Simulation summary

[r2SCAN+rVV10] GaBP2 in P3m1: conventional cell volume = 62.62 Å³, number of atoms in the cell = 4
[DFT (PBEsol)] Zr4PdAg in P4/mmm, No. 123: conventional cell volume (6 atoms) = 120.1 Å³
[DFT (PBEsol)] ScCuOTe in P4/nmm, No. 129: conventional cell volume (8 atoms) = 130.9 Å³
[DFT (PBEsol)] Pb2SeTe in Pmn2_1, No. 31: conventional cell volume = 248.5 Å³, number of formula units Z = 2
[DFT (r2SCAN)] Ho3Ir2Ge3 in Cmcm, No. 63: conventional cell volume (Z = 4) = 631.0 Å³
[r2SCAN+rVV10] Mg2CdZnTe4 in I-42m, No. 121: conventional cell volume = 519.0 Å³, number of formula units Z = 2
[DFT (r2SCAN)] CdZn4O5 in Cmc2_1, No. 36: conventional cell volume = 504.4 Å³, number of formula units Z = 4
[DFT (PBEsol)] NiGe in Pmmn, No. 59: conventional cell volume = 51.01 Å³, number of atoms in the cell = 4
[hybrid DFT (HSE06)] Sc2AuTl in P4/mmm, No. 123: conventional cell volume (4 atoms) = 85.60 Å³
[optB88-vdW] Rb2PtH4 in I4/mmm, No. 139: conventional cell volume (Z = 2) = 288.6 Å³
[DFT (PBE)] defect chalcopyrite CdIn2Se4: conventional cell volume (Z = 2) = 422.0 Å³
[PET-MAD-S 1.6 (machine-learned potential)] SrAg2GeS3Se in P1, No. 1: conventional cell volume = 186.9 Å³, number of formula units Z = 1